{"compound": "HfZrO4 (HZO)", "space_group": "Cmmm, no. 65", "system": "lanthanum-on-zirconium substitution", "method": "r2SCAN with HSE06 band edges", "zero-phonon line energy E_ZPL for capture of an electron by the defect with charge 0 [eV]": 4.70, "Franck-Condon shift dFC for capture of an electron by a center of charge 0 [eV]": 1.30, "average phonon energy for electron capture in charge state 0 [meV]": 51, "S (Huang–Rhys, lower bound) for e⁻ capture at q = 0": 25.7, "classical electron capture barrier ΔEb (initial charge 0) [eV]": 2.22, "PL band maximum ħω_max for radiative capture of a CBM electron in charge state 0 [eV]": 3.40}
{"compound": "Na3BP2", "space_group": "P21/c", "system": "Ni on Na's site, site 4e at 0.26 0.71 0.18", "method": "r2SCAN with HSE06 band edges", "zero-phonon line energy E_ZPL for capture of a hole by the defect with charge -1 [eV]": 1.62, "lattice reorganization energy λ (h⁺ capture, initial q = -1) [eV]": 0.34, "average phonon energy for hole capture in charge state -1 [meV]": 52, "Huang–Rhys factor (lower bound) for hole capture in the -1 charge state": 6.4, "classical barrier for nonradiative hole capture in charge state -1 [eV]": 1.21, "peak photon energy emitted if hole capture by the -1 charge state is radiative [eV]": 1.28}
{"compound": "triclinic Ge4Se3S", "space_group": "P-1, no. 2", "system": "zirconium-on-germanium substitution, site 2i at 0.24 0.62 0.62", "method": "r2SCAN+rVV10 with HSE06 band edges", "remark": "further charges may be stable", "zero-phonon line energy E_ZPL for capture of an electron by the defect with charge +2 [eV]": 0.90, "Franck-Condon shift dFC for capture of an electron by a center of charge +2 [eV]": 0.20, "average phonon energy for electron capture in charge state +2 [meV]": 18, "S (Huang–Rhys, lower bound) for e⁻ capture at q = +2": 11.2, "classical electron capture barrier ΔEb (initial charge +2) [eV]": 0.63, "PL band maximum ħω_max for radiative capture of a CBM electron in charge state +2 [eV]": 0.71}
{"compound": "rhombohedral ZnInGaO4 (indium gallium zinc oxide)", "space_group": "R3m, no. 160", "system": "niobium-on-gallium substitution", "method": "DD-RSH-CAM", "remark": "further charges may be stable", "zero-phonon line energy E_ZPL for capture of a hole by the defect with charge +1 [eV]": 3.80, "lattice reorganization energy λ (h⁺ capture, initial q = +1) [eV]": 1.05, "average phonon energy for hole capture in charge state +1 [meV]": 82, "Huang–Rhys factor (lower bound) for hole capture in the +1 charge state": 12.7, "classical barrier for nonradiative hole capture in charge state +1 [eV]": 1.80, "peak photon energy emitted if hole capture by the +1 charge state is radiative [eV]": 2.75}
{"compound": "CdP2", "space_group": "Pna21", "system": "C on P's site, site 4a at 0.01 0.73 0.15", "method": "r2SCAN with HSE06 band edges", "zero-phonon line energy E_ZPL for capture of an electron by the defect with charge 0 [eV]": 1.54, "Franck-Condon shift dFC for capture of an electron by a center of charge 0 [eV]": 0.21, "average phonon energy for electron capture in charge state 0 [meV]": 46, "S (Huang–Rhys, lower bound) for e⁻ capture at q = 0": 4.6, "classical electron capture barrier ΔEb (initial charge 0) [eV]": 2.06, "PL band maximum ħω_max for radiative capture of a CBM electron in charge state 0 [eV]": 1.33}
{"compound": "tetragonal Sr3Ga2O6", "space_group": "I4/mmm, no. 139", "system": "strontium monovacancy, site 4e at 0 0 0.18", "method": "r2SCAN with HSE06 band edges", "remark": "further charges may be stable", "zero-phonon line energy E_ZPL for capture of an electron by the defect with charge -1 [eV]": 2.03, "Franck-Condon shift dFC for capture of an electron by a center of charge -1 [eV]": 0.85, "average phonon energy for electron capture in charge state -1 [meV]": 51, "S (Huang–Rhys, lower bound) for e⁻ capture at q = -1": 16.5, "classical electron capture barrier ΔEb (initial charge -1) [eV]": 0.41, "PL band maximum ħω_max for radiative capture of a CBM electron in charge state -1 [eV]": 1.18}
{"compound": "orthorhombic SrNH (strontium imide)", "space_group": "Pnma, no. 62", "system": "phosphorus-on-nitrogen substitution", "method": "r2SCAN with HSE06 band edges", "remark": "further charges may be stable", "zero-phonon line energy E_ZPL for capture of an electron by the defect with charge +4 [eV]": 1.85, "classical electron capture barrier ΔEb (initial charge +4) [eV]": 0.00}
{"compound": "brannerite-type zinc metavanadate", "system": "silicon-on-vanadium substitution", "method": "hybrid DFT (HSE06)", "remark": "further charges may be stable", "zero-phonon line energy E_ZPL for capture of an electron by the defect with charge 0 [eV]": 2.57, "Franck-Condon shift dFC for capture of an electron by a center of charge 0 [eV]": 1.28, "average phonon energy for electron capture in charge state 0 [meV]": 63, "S (Huang–Rhys, lower bound) for e⁻ capture at q = 0": 20.2, "classical electron capture barrier ΔEb (initial charge 0) [eV]": 0.33, "PL band maximum ħω_max for radiative capture of a CBM electron in charge state 0 [eV]": 1.30}
{"compound": "hexagonal La3AgSiS7", "space_group": "P6_3, no. 173", "system": "cobalt-on-lanthanum substitution", "method": "r2SCAN with HSE06 band edges", "remark": "further charges may be stable", "zero-phonon line energy E_ZPL for capture of a hole by the defect with charge -2 [eV]": 2.01, "lattice reorganization energy λ (h⁺ capture, initial q = -2) [eV]": 0.58, "average phonon energy for hole capture in charge state -2 [meV]": 20, "Huang–Rhys factor (lower bound) for hole capture in the -2 charge state": 29.1, "classical barrier for nonradiative hole capture in charge state -2 [eV]": 0.89, "peak photon energy emitted if hole capture by the -2 charge state is radiative [eV]": 1.44}
{"compound": "orthorhombic ScInS3", "space_group": "Cmc2_1, no. 36", "system": "zirconium-on-scandium substitution", "method": "r2SCAN+rVV10 with HSE06 band edges", "zero-phonon line energy E_ZPL for capture of a hole by the defect with charge 0 [eV]": 1.96, "lattice reorganization energy λ (h⁺ capture, initial q = 0) [eV]": 0.23, "average phonon energy for hole capture in charge state 0 [meV]": 35, "Huang–Rhys factor (lower bound) for hole capture in the 0 charge state": 6.6, "classical barrier for nonradiative hole capture in charge state 0 [eV]": 3.19, "peak photon energy emitted if hole capture by the 0 charge state is radiative [eV]": 1.73}
{"compound": "Mg2GeSiN4", "space_group": "Pmn21", "system": "Al on Ge's site", "method": "r2SCAN with HSE06 band edges", "remark": "further charges may be stable", "zero-phonon line energy E_ZPL for capture of an electron by the defect with charge 0 [eV]": 2.93, "Franck-Condon shift dFC for capture of an electron by a center of charge 0 [eV]": 0.62, "average phonon energy for electron capture in charge state 0 [meV]": 76, "S (Huang–Rhys, lower bound) for e⁻ capture at q = 0": 8.2, "classical electron capture barrier ΔEb (initial charge 0) [eV]": 2.15, "PL band maximum ħω_max for radiative capture of a CBM electron in charge state 0 [eV]": 2.31}
{"compound": "tetragonal Ag2BeGeSe4", "space_group": "I-4, no. 82", "system": "fluorine-on-selenium substitution", "method": "r2SCAN with HSE06 band edges", "zero-phonon line energy E_ZPL for capture of an electron by the defect with charge 0 [eV]": 0.86, "Franck-Condon shift dFC for capture of an electron by a center of charge 0 [eV]": 0.57, "average phonon energy for electron capture in charge state 0 [meV]": 28, "S (Huang–Rhys, lower bound) for e⁻ capture at q = 0": 20.3, "classical electron capture barrier ΔEb (initial charge 0) [eV]": 0.04}